Simulation summary

Compound & Space group & Theory & Remark & Result \\
\hline
Ca3GeBr2 & Immm, orthorhombic & HSE06 hybrid DFT & - & total magnetic moment per formula unit 0.00 μB \\
Al2FeO4 & I41/amd, tetragonal & r²SCAN+U & - & total magnetic moment 0.00 μB per formula unit \\
Cu2Ni2Co & Imm2, orthorhombic & DFT (PBEsol) & another spin order may be lower & net moment 2.49 μB per formula unit \\
Sc2O2IBr & C2/m, monoclinic & HSE06+D3 & - & magnetic moment 0.00 μB per formula unit \\
SnGa4Sb2Te & I-42m, tetragonal & r2SCAN meta-GGA & - & net magnetic moment 0.00 μB/formula unit \\
Sr3NiPtO6 & R-3c & r²SCAN+U & - & net moment per formula unit 2.00 μB \\
Co6CrW & Pmm2, orthorhombic & r2SCAN meta-GGA & doubtful; another spin order may be lower & magnetic moment 4.24 μB/formula unit \\
L12 Ni3Fe & Pm-3m & revPBE & - & net moment 4.76 μB per formula unit \\
Mo2Zr3Ge3B & P63/mcm, hexagonal & r2SCAN meta-GGA & - & magnetic moment 0.00 μB per formula unit \\
Cu3FeTi4 & P4/mmm, tetragonal & DFT-LDA & another spin order may be lower & net magnetic moment 1.06 μB/formula unit \\
VTiAs4 & Pnnm, orthorhombic & DFT (PBE) & - & total spin moment per formula unit 0.08 μB \\
MgTi2O2(PO4)2 & P21/c & HSE06 hybrid DFT & - & magnetic moment per formula unit 0.00 μB \\